Calculated properties

compound & theory & barrier height for holes going from the film to the substrate [eV] & barrier height for electrons going from the substrate to the film [eV] \\
\hline
magnesium oxide (100)/NaScO2(10-14) heterointerface & r2SCAN+rVV10 with HSE06 band edges & -0.0308 & 0.875 \\